Simulation summary

We ran r2SCAN+rVV10 on Cu3NbTe3S in R3m and found that its cell volume (hexagonal axes, Z = 3) is 584.6 Å³. When InB$_3$N$_4$ in C2/m, No. 12 is calculated with LDA, the cell volume is 330.2 Å³ and the number of formula units Z is 4.